Computed values

| Formula | Symmetry | System | Theory | ω at 50% κph accumulation (100 nm grains) [cm^-1] | ω at 90% κph accumulation (100 nm grains) [cm^-1] |
|---|---|---|---|---|---|
| tetragonal LaOCl | - | at 600 K | DFT (r2SCAN) | 87 | 363 |
| gallosilicate bromide sodalite (Ga3Na4Si3O12Br) | - | at 300 K | DFT (r2SCAN) | 45 | 134 |
| scheelite-type LaAsO4 | - | at 300 K | DFT (r2SCAN) | 84 | 228 |
| MnCu2SiTe4 | I-42m | at 600 K | r²SCAN+rVV10 | 38 | 92 |
| Mg7SiN6 | Ibam | at 300 K | DFT (r2SCAN) | 104 | 307 |
| Ba4TeSeS2 | P2/m | at 600 K | r²SCAN+rVV10 | 45 | 89 |
| Ca3Ga2P4 | Pnnm | at 300 K | DFT (r2SCAN) | 76 | 194 |
| Cu2O3 | Fdd2 | at 300 K | DFT (r2SCAN) | 110 | 223 |
| U3MnK2O11 | R-3c | at 300 K | r²SCAN+U | 55 | 501 |
| CrSrP2O7 | P21/c | at 300 K | r²SCAN+U | 62 | 211 |
| Co2BiBP2O10 | P21/m | at 300 K | r²SCAN+U | 64 | 246 |
| Lu6RuO12 | R-3 | at 300 K | DFT (r2SCAN) | 56 | 311 |
| Ba2HI2F | P-4m2 | at 300 K | r²SCAN+rVV10 | 56 | 87 |
| Mo3FeS4 | P-1 | at 300 K | DFT (r2SCAN) | 64 | 220 |
| VCrSc2O6 | R3 | at 600 K | r²SCAN+U | 124 | 286 |
| SnCuTb3S7 | P63 | at 300 K | DFT (r2SCAN) | 38 | 102 |
| Au2BaGeS4 | C2221 | at 300 K | DFT (r2SCAN) | 35 | 75 |